[DFT (r2SCAN)] beta-NbPd3 (Pmmn, #59): plasma frequency ωp = 3.11 eV, Fermi-surface rms average of vF = 3.79 ×10⁵ m/s, resistivity–mean free path product (ρλ) = 20.2 ×10⁻¹⁶ Ω m², lowest Drude plasma frequency = 1.77 eV, maximum Drude plasma frequency = 4.56 eV, ρ × λ (best axis) = 9.75 ×10⁻¹⁶ Ω m²
[DFT (r2SCAN)] Mn3Co8Si5 (Pm-3m): plasma frequency ωp = 3.69 eV, Fermi-surface rms average of vF = 5.36 ×10⁵ m/s, resistivity–mean free path product (ρλ) = 20.7 ×10⁻¹⁶ Ω m², charge-current spin polarization Pj = 100 %
[DFT (r2SCAN)] tetragonal SrCu2SiP (I4mm, #107): plasma frequency ωp = 4.52 eV, Fermi-surface rms average of vF = 7.67 ×10⁵ m/s, resistivity–mean free path product (ρλ) = 18.9 ×10⁻¹⁶ Ω m², lowest Drude plasma frequency = 4.11 eV, maximum Drude plasma frequency = 4.72 eV, ρ × λ (best axis) = 18.1 ×10⁻¹⁶ Ω m²
[DFT (r2SCAN)] Zr2Mo4Zn3C3 (C2/c): plasma frequency ωp = 2.29 eV, Fermi-surface rms average of vF = 2.41 ×10⁵ m/s, resistivity–mean free path product (ρλ) = 24.0 ×10⁻¹⁶ Ω m², lowest Drude plasma frequency = 2.05 eV, maximum Drude plasma frequency = 2.49 eV, ρ × λ (best axis) = 20.8 ×10⁻¹⁶ Ω m²
[DFT (r2SCAN)] orthorhombic ZnInSnS4 (Imma, #74): plasma frequency ωp = 2.54 eV, Fermi-surface rms average of vF = 4.42 ×10⁵ m/s, resistivity–mean free path product (ρλ) = 34.6 ×10⁻¹⁶ Ω m², lowest Drude plasma frequency = 2.22 eV, maximum Drude plasma frequency = 2.96 eV, ρ × λ (best axis) = 26.6 ×10⁻¹⁶ Ω m²
[DFT (r2SCAN)] orthorhombic YbAuAl (Pnma, #62): plasma frequency ωp = 3.14 eV, Fermi-surface rms average of vF = 3.27 ×10⁵ m/s, resistivity–mean free path product (ρλ) = 17.6 ×10⁻¹⁶ Ω m², lowest Drude plasma frequency = 2.68 eV, maximum Drude plasma frequency = 3.62 eV, ρ × λ (best axis) = 13.4 ×10⁻¹⁶ Ω m²
[DFT (r2SCAN)] rhombohedral Sc3Co7Al2 (R-3m, #166): plasma frequency ωp = 2.03 eV, Fermi-surface rms average of vF = 1.75 ×10⁵ m/s, resistivity–mean free path product (ρλ) = 23.2 ×10⁻¹⁶ Ω m², lowest Drude plasma frequency = 2.02 eV, maximum Drude plasma frequency = 2.04 eV, ρ × λ (best axis) = 21.1 ×10⁻¹⁶ Ω m²
[DFT (r2SCAN)] Sr2ScMg3Sn4 (P-4m2): plasma frequency ωp = 4.29 eV, Fermi-surface rms average of vF = 8.31 ×10⁵ m/s, resistivity–mean free path product (ρλ) = 28.6 ×10⁻¹⁶ Ω m², lowest Drude plasma frequency = 0.87 eV, maximum Drude plasma frequency = 5.22 eV, ρ × λ (best axis) = 20.0 ×10⁻¹⁶ Ω m²
[DFT (r2SCAN)] Ti2Ni2In (P42/mnm): plasma frequency ωp = 2.97 eV, Fermi-surface rms average of vF = 2.83 ×10⁵ m/s, resistivity–mean free path product (ρλ) = 16.6 ×10⁻¹⁶ Ω m², lowest Drude plasma frequency = 2.20 eV, maximum Drude plasma frequency = 4.10 eV, ρ × λ (best axis) = 9.29 ×10⁻¹⁶ Ω m²
[DFT (r2SCAN)] CrMnIrAl (F-43m): plasma frequency ωp = 3.82 eV, Fermi-surface rms average of vF = 4.19 ×10⁵ m/s, resistivity–mean free path product (ρλ) = 15.7 ×10⁻¹⁶ Ω m², charge-current spin polarization Pj = 94 %
[DFT (r2SCAN)] La2AuSn3 (Fmmm): plasma frequency ωp = 2.64 eV, Fermi-surface rms average of vF = 4.28 ×10⁵ m/s, resistivity–mean free path product (ρλ) = 33.4 ×10⁻¹⁶ Ω m², lowest Drude plasma frequency = 2.24 eV, maximum Drude plasma frequency = 3.00 eV, ρ × λ (best axis) = 28.1 ×10⁻¹⁶ Ω m²
[DFT (r2SCAN)] monoclinic Sc3IrSi3 (C2/m, #12): plasma frequency ωp = 2.35 eV, Fermi-surface rms average of vF = 2.86 ×10⁵ m/s, resistivity–mean free path product (ρλ) = 27.1 ×10⁻¹⁶ Ω m², lowest Drude plasma frequency = 2.18 eV, maximum Drude plasma frequency = 2.57 eV, ρ × λ (best axis) = 22.7 ×10⁻¹⁶ Ω m²
[DFT (r2SCAN)] monoclinic LaSc5 (Cm, #8): plasma frequency ωp = 1.50 eV, Fermi-surface rms average of vF = 1.49 ×10⁵ m/s, resistivity–mean free path product (ρλ) = 34.9 ×10⁻¹⁶ Ω m², lowest Drude plasma frequency = 1.18 eV, maximum Drude plasma frequency = 1.82 eV, ρ × λ (best axis) = 24.6 ×10⁻¹⁶ Ω m²
[r2SCAN+rVV10] Nb3S4 (P-3m1): plasma frequency ωp = 4.05 eV, Fermi-surface rms average of vF = 6.12 ×10⁵ m/s, resistivity–mean free path product (ρλ) = 19.1 ×10⁻¹⁶ Ω m², lowest Drude plasma frequency = 1.29 eV, maximum Drude plasma frequency = 4.88 eV, ρ × λ (best axis) = 13.3 ×10⁻¹⁶ Ω m²
[r2SCAN+rVV10] Ba2Au3ZnSb4 (P-4m2): plasma frequency ωp = 3.99 eV, Fermi-surface rms average of vF = 8.40 ×10⁵ m/s, resistivity–mean free path product (ρλ) = 28.2 ×10⁻¹⁶ Ω m², lowest Drude plasma frequency = 1.90 eV, maximum Drude plasma frequency = 4.69 eV, ρ × λ (best axis) = 20.9 ×10⁻¹⁶ Ω m²
[DFT (r2SCAN)] hexagonal TaCoAs (P-62m, #189): plasma frequency ωp = 2.32 eV, Fermi-surface rms average of vF = 2.05 ×10⁵ m/s, resistivity–mean free path product (ρλ) = 21.9 ×10⁻¹⁶ Ω m², lowest Drude plasma frequency = 2.11 eV, maximum Drude plasma frequency = 2.69 eV, ρ × λ (best axis) = 17.5 ×10⁻¹⁶ Ω m²
[DFT (r2SCAN)] Ca2CuAuSb2 (Pm): plasma frequency ωp = 0.48 eV, Fermi-surface rms average of vF = 3.02 ×10⁵ m/s, resistivity–mean free path product (ρλ) = 667 ×10⁻¹⁶ Ω m², lowest Drude plasma frequency = 0.42 eV, maximum Drude plasma frequency = 0.53 eV, ρ × λ (best axis) = 551 ×10⁻¹⁶ Ω m²
[r2SCAN+rVV10] LaMg2Bi2 (P-3m1): plasma frequency ωp = 3.23 eV, Fermi-surface rms average of vF = 4.97 ×10⁵ m/s, resistivity–mean free path product (ρλ) = 25.0 ×10⁻¹⁶ Ω m², lowest Drude plasma frequency = 1.15 eV, maximum Drude plasma frequency = 3.87 eV, ρ × λ (best axis) = 17.5 ×10⁻¹⁶ Ω m²
[DFT (r2SCAN)] beta1-Cu3Al: plasma frequency ωp = 9.25 eV, Fermi-surface rms average of vF = 12.5 ×10⁵ m/s, resistivity–mean free path product (ρλ) = 7.19 ×10⁻¹⁶ Ω m²
[r2SCAN+U] trigonal NiGeAsO6 (P-31c, #163): plasma frequency ωp = 1.34 eV, Fermi-surface rms average of vF = 1.53 ×10⁵ m/s, resistivity–mean free path product (ρλ) = 45.0 ×10⁻¹⁶ Ω m², lowest Drude plasma frequency = 1.02 eV, maximum Drude plasma frequency = 1.82 eV, ρ × λ (best axis) = 26.3 ×10⁻¹⁶ Ω m²
[r2SCAN+rVV10] tetragonal Ca8Sb5P (I-4, #82): plasma frequency ωp = 1.91 eV, Fermi-surface rms average of vF = 2.45 ×10⁵ m/s, resistivity–mean free path product (ρλ) = 37.5 ×10⁻¹⁶ Ω m², lowest Drude plasma frequency = 1.82 eV, maximum Drude plasma frequency = 1.96 eV, ρ × λ (best axis) = 34.9 ×10⁻¹⁶ Ω m²
[DFT (r2SCAN)] YNiSn4 (Cmmm): plasma frequency ωp = 4.10 eV, Fermi-surface rms average of vF = 6.36 ×10⁵ m/s, resistivity–mean free path product (ρλ) = 21.5 ×10⁻¹⁶ Ω m², lowest Drude plasma frequency = 2.30 eV, maximum Drude plasma frequency = 5.00 eV, ρ × λ (best axis) = 14.8 ×10⁻¹⁶ Ω m²
[DFT (r2SCAN)] tetragonal Sr2MnPt3Ge4 (P-4m2, #115): plasma frequency ωp = 4.26 eV, Fermi-surface rms average of vF = 5.93 ×10⁵ m/s, resistivity–mean free path product (ρλ) = 16.5 ×10⁻¹⁶ Ω m², lowest Drude plasma frequency = 2.13 eV, maximum Drude plasma frequency = 5.00 eV, ρ × λ (best axis) = 12.1 ×10⁻¹⁶ Ω m²
[DFT (r2SCAN)] EuYIn2 (P4/mmm): plasma frequency ωp = 3.50 eV, Fermi-surface rms average of vF = 4.28 ×10⁵ m/s, resistivity–mean free path product (ρλ) = 19.7 ×10⁻¹⁶ Ω m², lowest Drude plasma frequency = 2.99 eV, maximum Drude plasma frequency = 3.73 eV, ρ × λ (best axis) = 17.9 ×10⁻¹⁶ Ω m²